DFT results

- Sr₂Cu₄GaGe₃ (P4̄m2): r2SCAN meta-GGA quadrupole coupling size (Ga) 25.8 MHz, highest NQR line (Ga) 12.9 MHz
- Ga2Al3P3N2 (R3m): SevenNet-l3i5 (machine-learned potential) volume 16.6 Å³ per atom
- K₃Ag₃Ta₂Se₈ (C2/c): r²SCAN+rVV10 shear modulus 7.8 GPa, Young's modulus 20.7 GPa, Poisson ratio 0.33, density 5.04 g/cm³, hydrostatic bulk modulus 19.2 GPa, universal anisotropy index 2.0
- layered antiperovskite Li₇O₂Br₃ (I4/mmm): HSE06+BSE binding energy of the lowest direct exciton 0.605 eV, energy of the lowest bright exciton 5.658 eV, refractive index at 589 nm with excitons 2.008
- C₇H₅As (Pc): DFT-LDA calculated band gap 2.45 eV
- La₂YScS₆ (P2₁/c), hole-type charge carriers: HSE06 with spin–orbit coupling Seebeck coefficient at 900 K (doping 1e+18 per cm³) 636 μV/K, Seebeck coefficient at 900 K (doping 1e+19 per cm³) 438 μV/K, Seebeck coefficient at 900 K (doping 1e+20 per cm³) 251 μV/K, Seebeck coefficient at 900 K (doping 1e+21 per cm³) 107 μV/K
- SrYCoO4 (Aem2): r²SCAN+U density 5.96 g/cm³
- Ba3SrN2F2 (Cm): r2SCAN meta-GGA (remark: signs depend on the cell's orientation) electrons' part of the Pockels coefficient (r42) 1.86 pm/V, electrons' part of the Pockels coefficient (r33) -3.16 pm/V, electrons' part of the Pockels coefficient (r23) 1.91 pm/V, electrons' part of the Pockels coefficient (r21) -1.08 pm/V, electrons' part of the Pockels coefficient (r62) -1.27 pm/V, electrons' part of the Pockels coefficient (r53) -1.62 pm/V
- Sr3Cr2TiO9 (C2): r²SCAN+U elastic constant (C46) 5.1 GPa
- RbBaScSi3O9 (P21/c), O vacancy, site 4e at 0.1 0.71 0.0, in the growth that favours it most: r²SCAN with HSE06 band edges (remark: further charges may be stable) formation energy with Fermi level at valence band top (charge +1) -2.19 eV, formation energy with Fermi level at valence band top (charge 0) 1.19 eV
- Y(SeO₃)F (P2₁/c), conduction electrons: HSE06 with spin–orbit coupling Seebeck coefficient at 600 K (doping 1e+18 per cm³) -713 μV/K, Seebeck coefficient at 600 K (doping 1e+19 per cm³) -515 μV/K, Seebeck coefficient at 600 K (doping 1e+20 per cm³) -320 μV/K, Seebeck coefficient at 600 K (doping 1e+21 per cm³) -140 μV/K
- rocksalt PbTe (Fm3̄m), (100) face: the study of adsorption in HSE06 (starting from r²SCAN+rVV10's structures) (remark: at this coverage) adsorption energy of H by HSE06 1.50 eV
- ordered CdTe₀.₂₅S₀.₇₅ (Pmn2₁): r²SCAN+rVV10 calculated least direct gap 1.40 eV, calculated band gap with spin-orbit coupling 1.32 eV
- K₃FeO₃ (C2/m): r²SCAN+U field gradient Vzz (Fe) 8.40 ×10²¹ V/m², field gradient's asymmetry (Fe) 0.28
- Mg2Au3Sn (P4/mmm): r2SCAN meta-GGA field gradient Vzz (Mg) 0.42 ×10²¹ V/m², field gradient's asymmetry (Mg) 0.00, quadrupole coupling size (Mg) 2.04 MHz, highest NQR line (Mg) 0.612 MHz, field gradient Vzz (Sn) -9.78 ×10²¹ V/m², field gradient's asymmetry (Sn) 0.00
- Ga2PaBr6 (R-3): r²SCAN+rVV10 calculated band gap 1.18 eV
- Y₂Ir₄ZnGe₃ (P4̄m2): r2SCAN meta-GGA volume 17.6 Å³ per atom
- Nb₂PS (Imm2): r2SCAN meta-GGA energy of formation -1.13 eV per atom
- Zr₁₂InSn₃ (P4/mmm): r2SCAN meta-GGA calculated band gap with spin-orbit coupling 0.00 eV
- MgIn₇La₄Pt₂Li₂ (P1), biaxially strained by -1% in the (001) plane: HSE06 hybrid DFT calculated band gap 0.00 eV
- CuGa2AsS2 (I-4m2): HSE06 hybrid DFT calculated least direct gap 1.17 eV, calculated band gap with spin-orbit coupling 1.17 eV
- In₂O₃ (Pbcn): HSE06 hybrid DFT calculated band gap 2.49 eV [lab value: In2O3 (Ia-3): band gap 2.8 eV (indirect)]
- Co₅NiSe₈ (I4̄m2), neutral nickel self-interstitial, supercell of 28 atoms: r2SCAN meta-GGA largest shift of a host atom 0.200 Å
- MoPt2-type VPt2 (Immm): r2SCAN meta-GGA rms displacement along one axis at 298 K (V) 0.065 Å, rms displacement along one axis at 298 K (Pt) 0.059 Å
- Sr₂Ge₂Si (C2/m): r2SCAN meta-GGA electrons per atom (filled shells, Ge 4s) 1.5, band centre from the Fermi level (filled shells, Ge 4s) -8.44 eV, electrons per atom (filled shells, Ge 4p) 3.3, band centre from the Fermi level (filled shells, Ge 4p) -2.54 eV, electrons per atom (filled shells, Si 3p) 3.2, band centre from the Fermi level (filled shells, Si 3p) -2.92 eV
- Ti₂FeNiSb₂ (R3m), T/K = 600: r2SCAN meta-GGA lattice thermal conductivity 8.1 W/(m K), isotopically pure lattice thermal conductivity 8.2 W/(m K), lattice thermal conductivity in 100 nm grains 5.5 W/(m K), lattice thermal diffusivity 3.4 mm²/s, isochoric heat capacity 2.39 MJ/(m³ K), heat capacity weighted anharmonic linewidth percent of frequency 1.0
- PdAsS (P2₁3): r2SCAN meta-GGA bulk modulus 110 GPa
- KAu₂O₄ (I4₁/a): r2SCAN meta-GGA states at Fermi level with spin-orbit coupling 0.33 per eV per atom
- La2Ga4O9 (Pbam): r²SCAN shifted to the HSE06 gap refractive index at 589 nm (along a) 1.96, refractive index at 589 nm (along b) 1.95, refractive index at 589 nm (along c) 1.91
- Na₂ZnSiS₂Se₂ (Fmm2): HSE06 hybrid DFT mean electron mass 0.24 electron masses
- TaPd₂Pt₅ (I4/mmm): r2SCAN meta-GGA unscreened plasma energy of free electrons 3.63 eV, least unscreened plasma energy over polarisations 2.76 eV, plasmonic quality −ε1/ε2 at 633 nm 0.34, sunlight absorbed by an opaque piece 33 %, daylight through a 10 nm film 17 %, width of hyperbolic range 0.00 eV
- CsMgPuF₆ (Imma): r²SCAN+U other spins edge below the valence band top 3.45 eV, other spins edge above the conduction band bottom 1.52 eV